Formula  Space group  Theory  Electronic specific heat coefficient [mJ/(mol K²)]
monoclinic TaNbW₂B₂  Pm  PBEsol+DMFT  5.328